Q: What does r²SCAN+rVV10 give for PdAuTe₄ in P2/m?
A: The volume per atom is 25.9 A^3/atom.

Q: What does r²SCAN+rVV10 give for Cr₂BrCl₃ in Pm?
A: The maximum on-site magnetic moment is 3.41 μB, the Js is 0.00 T and the energy of the lowest non-ferromagnetic order relative to the ferromagnetic state is -6 meV per magnetic atom.

Q: What does r²SCAN give for RbNbB₂O₆ in Cm?
A: The stabilization energy due to electron self-trapping is 1.01 eV, the depth of the electron polaron state below the conduction band minimum is 2.12 eV and the Nb-site electron polaron level below the conduction band edge is 2.12 eV.

Task: estimate the HSE result for sodium metaborate in P2₁/c.
Answer: computed E_gap 5.93 eV

Task: estimate the r²SCAN+rVV10 result for Ca₄Tl₃F₂ in I4/mmm.
Answer: formation enthalpy -1.76 eV/atom

Task: estimate the GGA-PBEsol result for Ru₄AlSi₃ in Im-3m.
Answer: formation enthalpy -0.74 eV/atom

Task: estimate the r²SCAN+D4 result for SiIF₇ in P-1.
Answer: D_calc 3.22 g/cm³

Q: What does GGA-PBE give for K₂PtP₂ in Cmcm?
A: The volume per atom is 25.5 A^3/atom.